When YTi (space group Pbcm) is calculated with r²SCAN, the largest spin moment within a sphere is 0.90 μB and the best other order less best altermagnet is -25 meV per magnetic atom.
When Ti2VRu (space group P4/mmm, #123) is calculated with r²SCAN, the largest spin moment within a sphere is 2.08 μB.
We ran r2SCAN+U on NaFeIn2F6 (space group Fm-3m, #225) and found that its largest spin moment within a sphere is 4.09 μB.
When LaMnInS3 (space group Pnma, #62) is calculated with r²SCAN, the largest spin moment within a sphere is 4.05 μB and the best other order less best altermagnet is -55 meV per magnetic atom.
When Cu2(NO3)4·5H2O (space group C2/c) is calculated with r2SCAN+U+rVV10, the largest spin moment within a sphere is 0.74 μB and the best other order less best altermagnet is -0.3 meV per magnetic atom.
When FeGaF6 (space group R-3, #148) is calculated with r2SCAN+U, the largest spin moment within a sphere is 4.12 μB.
We ran r²SCAN on CrPd12Al3 (space group P4/mmm, #123) and found that its largest spin moment within a sphere is 3.36 μB.
When LaFeGa4 (space group Cmcm, #63) is calculated with r²SCAN, the largest spin moment within a sphere is 2.37 μB.